Simulation summary

- MgNaP (space group P4/nmm, tetragonal): DFT-r2SCAN net moment per formula unit 0.00 μB
- Tm₃S₄ (space group I4/mmm, tetragonal): r2SCAN+rVV10 (remark: 4f moments left out) net magnetic moment 0.00 μB per formula unit